According to r2SCAN with HSE06 band edges, the I_Se defect in ullmannite-type IrBiSe (in the growth regime where the defect forms most readily) (remark: further charges may be stable) has an E_form (EF at midgap) of 1.54 eV.

According to PBEsol, PbGe3 [No. 122] has a theoretical energy band gap of 0.00 eV.

According to r²SCAN, Zn4W2Ti5Zr [No. 139] has a DOS near EF (about ±0.4 eV) of 0.831 states/eV per atom.

According to r²SCAN, RbFeOsP2 [I-4m2] has an electric field gradient Vzz at Rb of -4.46 ×10²¹ V/m², an asymmetry parameter of the electric field gradient at Rb of 0.01, a Rb quadrupolar coupling constant CQ (absolute value) of 14.4 MHz and a highest zero-field quadrupole resonance frequency of the Rb nuclei of 7.20 MHz.

According to r2SCAN+rVV10 with HSE06 band edges, BaS(100)/BaSe(100) has a valence band offset Ev(film) − Ev(substrate) of -0.742 eV and a conduction band offset Ec(film) − Ec(substrate) of -0.344 eV.

At the r²SCAN level, SrZrP2O8 [No. 2] shows a Sr root mean square displacement (1D RMSD) at 0 K of 0.044 Å, a Zr root mean square displacement (1D RMSD) at 0 K of 0.033 Å, a P root mean square displacement (1D RMSD) at 0 K of 0.040 Å and an O root mean square displacement (1D RMSD) at 0 K of 0.059 Å.

According to r2SCAN+U, CrCuAgF6 [No. 15] has a 46 component of the elastic stiffness tensor in Voigt notation of -4.3 GPa.

According to r²SCAN, CaP [No. 189] (at T = 600 K) has a phonon thermal conductivity in the a direction inside one 100 nm grain of 3.3 W/m-K, a lattice thermal conductivity along the b axis within a single 100 nm grain of 3.3 W/m-K and a c-axis lattice thermal conductivity of a single 100 nm grain of 3.5 W/m-K.